Within r²SCAN, LaIrSiH (space group P4/nmm) is found to have a La-5d N(E$_F$) per eV per La atom of 0.78, a La-4f N(E$_F$) per eV per La atom of 0.11, an Ir-5d N(E$_F$) per eV per Ir atom of 0.26, a Si-3p N(E$_F$) per eV per Si atom of 0.26 and a H-1s N(E$_F$) per eV per H atom of 0.024.

FeTa$_2$S$_4$ (space group No. 164) was studied in r2SCAN+rVV10, where its Fe-3d N(E$_F$) per eV per Fe atom equals 0.81, its Ta-5d N(E$_F$) per eV per Ta atom equals 0.44 and its S-3p N(E$_F$) per eV per S atom equals 0.077.

Within r²SCAN, La$_2$Sn$_5$ (space group No. 65) is found to have a La-5d N(E$_F$) per eV per La atom of 0.33, a La-4f N(E$_F$) per eV per La atom of 0.11, a Sn-5s N(E$_F$) per eV per Sn atom of 0.039 and a Sn-5p N(E$_F$) per eV per Sn atom of 0.28.

Within r2SCAN+U, KCaPu$_2$Br$_8$ (space group No. 10) is found to have a Ca-3d N(E$_F$) per eV per Ca atom of 0.011, a Pu-6d N(E$_F$) per eV per Pu atom of 0.013, a Pu-5f N(E$_F$) per eV per Pu atom of 2.65 and a Br-4p N(E$_F$) per eV per Br atom of 0.023.

La$_3$Pt$_2$Si$_3$ (space group No. 63) was studied in r²SCAN, where its La-5d N(E$_F$) per eV per La atom equals 0.38, its La-4f N(E$_F$) per eV per La atom equals 0.058, its Pt-5d N(E$_F$) per eV per Pt atom equals 0.19 and its Si-3p N(E$_F$) per eV per Si atom equals 0.34.

Within r²SCAN, PbCeCuSe$_4$ (space group No. 11) is found to have a Pb-6s N(E$_F$) per eV per Pb atom of 0.003, a Pb-6p N(E$_F$) per eV per Pb atom of 0.018, a Ce-5d N(E$_F$) per eV per Ce atom of 0.041, a Ce-4f N(E$_F$) per eV per Ce atom of 2.71, a Cu-3d N(E$_F$) per eV per Cu atom of 0.12 and a Se-4p N(E$_F$) per eV per Se atom of 0.11.

Ca$_3$Fe$_4$Si$_4$ (space group No. 217) was studied in r²SCAN, where its Ca-3d N(E$_F$) per eV per Ca atom equals 0.26, its Fe-3d N(E$_F$) per eV per Fe atom equals 1.33 and its Si-3p N(E$_F$) per eV per Si atom equals 0.31.

CaNiIr$_2$Al$_4$ (space group No. 166) was studied in r²SCAN, where its Ca-3d N(E$_F$) per eV per Ca atom equals 0.34, its Ni-3d N(E$_F$) per eV per Ni atom equals 0.42, its Ir-5d N(E$_F$) per eV per Ir atom equals 0.37 and its Al-3p N(E$_F$) per eV per Al atom equals 0.24.

Mg$_2$Zn$_6$Ga (space group No. 164) was studied in r²SCAN, where its Zn-3d N(E$_F$) per eV per Zn atom equals 0.006, its Ga-4s N(E$_F$) per eV per Ga atom equals 0.027 and its Ga-4p N(E$_F$) per eV per Ga atom equals 0.29.

Within r²SCAN, V$_4$W$_5$Mo (space group No. 123) is found to have a V-3d N(E$_F$) per eV per V atom of 0.61, a W-5d N(E$_F$) per eV per W atom of 0.41 and a Mo-4d N(E$_F$) per eV per Mo atom of 0.27.

Within r²SCAN, Ta$_2$NbMn$_9$ (space group No. 1) is found to have a Ta-5d N(E$_F$) per eV per Ta atom of 0.75, a Nb-4d N(E$_F$) per eV per Nb atom of 0.84 and a Mn-3d N(E$_F$) per eV per Mn atom of 0.64.

Within r²SCAN, Sc$_5$Co$_2$Zn (space group No. 140) is found to have a Sc-3d N(E$_F$) per eV per Sc atom of 0.67, a Co-3d N(E$_F$) per eV per Co atom of 0.41 and a Zn-3d N(E$_F$) per eV per Zn atom of 0.008.

Within r2SCAN+rVV10, SrY$_4$Se$_6$ (space group No. 63) is found to have a Sr-4d N(E$_F$) per eV per Sr atom of 0.064, an Y-4d N(E$_F$) per eV per Y atom of 0.65 and a Se-4p N(E$_F$) per eV per Se atom of 0.061.

Within r²SCAN, Hf$_2$Pd$_3$Cu$_4$ (space group No. 12) is found to have a Hf-5d N(E$_F$) per eV per Hf atom of 0.52, a Pd-4d N(E$_F$) per eV per Pd atom of 0.14 and a Cu-3d N(E$_F$) per eV per Cu atom of 0.052.

Within r²SCAN, Ba$_2$ZnSi (space group No. 11) is found to have a Ba-5d N(E$_F$) per eV per Ba atom of 0.36, a Zn-3d N(E$_F$) per eV per Zn atom of 0.003 and a Si-3p N(E$_F$) per eV per Si atom of 0.23.

Within r²SCAN, Sr$_3$AlSn$_2$ (space group No. 62) is found to have a Sr-4d N(E$_F$) per eV per Sr atom of 0.16, an Al-3p N(E$_F$) per eV per Al atom of 0.13, a Sn-5s N(E$_F$) per eV per Sn atom of 0.009 and a Sn-5p N(E$_F$) per eV per Sn atom of 0.19.

Ag4InP10 (space group R3m) was studied in r²SCAN, where its Ag-4d N(E$_F$) per eV per Ag atom equals 0.17, its In-5s N(E$_F$) per eV per In atom equals 0.19, its In-5p N(E$_F$) per eV per In atom equals 0.39 and its P-3p N(E$_F$) per eV per P atom equals 0.33.

Y$_6$NiRu$_5$ (space group No. 71) was studied in r²SCAN, where its Y-4d N(E$_F$) per eV per Y atom equals 0.38, its Ni-3d N(E$_F$) per eV per Ni atom equals 0.38 and its Ru-4d N(E$_F$) per eV per Ru atom equals 0.47.

Sr$_3$IrSb$_3$ (space group No. 12) was studied in r2SCAN+rVV10, where its Sr-4d N(E$_F$) per eV per Sr atom equals 0.28, its Ir-5d N(E$_F$) per eV per Ir atom equals 0.79, its Sb-5s N(E$_F$) per eV per Sb atom equals 0.021 and its Sb-5p N(E$_F$) per eV per Sb atom equals 0.42.

Pt2GaCrO8 (space group Cmmm) was studied in r²SCAN, where its Pt-5d N(E$_F$) per eV per Pt atom equals 0.46, its Ga-4s N(E$_F$) per eV per Ga atom equals 0.002, its Ga-4p N(E$_F$) per eV per Ga atom equals 0.021, its Cr-3d N(E$_F$) per eV per Cr atom equals 0.47 and its O-2p N(E$_F$) per eV per O atom equals 0.26.

Within r²SCAN, YSc$_2$Cu$_2$Ga$_2$ (space group No. 166) is found to have an Y-4d N(E$_F$) per eV per Y atom of 0.24, a Sc-3d N(E$_F$) per eV per Sc atom of 0.60, a Cu-3d N(E$_F$) per eV per Cu atom of 0.068, a Ga-4s N(E$_F$) per eV per Ga atom of 0.007 and a Ga-4p N(E$_F$) per eV per Ga atom of 0.16.

Within r²SCAN, Sr$_2$AlGe (space group No. 38) is found to have a Sr-4d N(E$_F$) per eV per Sr atom of 0.34, an Al-3p N(E$_F$) per eV per Al atom of 0.49, a Ge-4s N(E$_F$) per eV per Ge atom of 0.001 and a Ge-4p N(E$_F$) per eV per Ge atom of 0.18.

Within r²SCAN, AuCd3 (space group P63cm) is found to have an Au-5d N(E$_F$) per eV per Au atom of 0.031 and a Cd-4d N(E$_F$) per eV per Cd atom of 0.003.

Cu2AgAu6 (space group C2/m) was studied in r²SCAN, where its Cu-3d N(E$_F$) per eV per Cu atom equals 0.10, its Ag-4d N(E$_F$) per eV per Ag atom equals 0.050 and its Au-5d N(E$_F$) per eV per Au atom equals 0.079.

TlPbGeTe$_3$ (space group No. 11) was studied in r2SCAN+rVV10, where its Te-5s N(E$_F$) per eV per Te atom equals 0.007 and its Te-5p N(E$_F$) per eV per Te atom equals 0.18.

Within r²SCAN, La5Ir2Ge (space group I4/mcm) is found to have a La-5d N(E$_F$) per eV per La atom of 0.87, a La-4f N(E$_F$) per eV per La atom of 0.093, an Ir-5d N(E$_F$) per eV per Ir atom of 0.27, a Ge-4s N(E$_F$) per eV per Ge atom of 0.033 and a Ge-4p N(E$_F$) per eV per Ge atom of 0.25.

Within r²SCAN, Ca$_2$Ni$_3$PdAs$_4$ (space group No. 115) is found to have a Ca-3d N(E$_F$) per eV per Ca atom of 0.25, a Ni-3d N(E$_F$) per eV per Ni atom of 0.68, a Pd-4d N(E$_F$) per eV per Pd atom of 0.44, an As-4s N(E$_F$) per eV per As atom of 0.054 and an As-4p N(E$_F$) per eV per As atom of 0.41.

Sr$_2$Ir$_{12}$Si$_7$ (space group No. 174) was studied in r²SCAN, where its Sr-4d N(E$_F$) per eV per Sr atom equals 0.21, its Ir-5d N(E$_F$) per eV per Ir atom equals 0.45 and its Si-3p N(E$_F$) per eV per Si atom equals 0.17.

Within r²SCAN, Cu$_5$Ag$_2$ (space group No. 12) is found to have a Cu-3d N(E$_F$) per eV per Cu atom of 0.095 and an Ag-4d N(E$_F$) per eV per Ag atom of 0.047.

Fr3TlAs (space group Cmcm) was studied in r2SCAN+rVV10, where its Tl-6s N(E$_F$) per eV per Tl atom equals 0.046, its Tl-6p N(E$_F$) per eV per Tl atom equals 1.05, its As-4s N(E$_F$) per eV per As atom equals 0.024 and its As-4p N(E$_F$) per eV per As atom equals 0.65.

zirconium monotelluride (ZrTe) (space group No. 129) was studied in r2SCAN+rVV10, where its Zr-4d N(E$_F$) per eV per Zr atom equals 0.65, its Te-5s N(E$_F$) per eV per Te atom equals 0.005 and its Te-5p N(E$_F$) per eV per Te atom equals 0.053.

Within r²SCAN, W2Rh5Pt5 (space group C2/m) is found to have a W-5d N(E$_F$) per eV per W atom of 0.49, a Rh-4d N(E$_F$) per eV per Rh atom of 0.98 and a Pt-5d N(E$_F$) per eV per Pt atom of 0.57.